{"compound": "NiPdPt2O6", "space_group": "Cmmm, No. 65", "method": "r2SCAN+U", "distance to the next valence band of its spin [eV]": 0.83}